Simulation summary

| Compound | Space group | System | Method | Binding energy of a single interstitial P atom [eV] | ΔV_rel(P_i) [Å^3] | Change in total magnetization of the cell upon insertion of one P atom [μB] |
|---|---|---|---|---|---|---|
| Hf3ZrN | Cm | interstitial P | r2SCAN | 1.72 | 16.2 | 0.00 |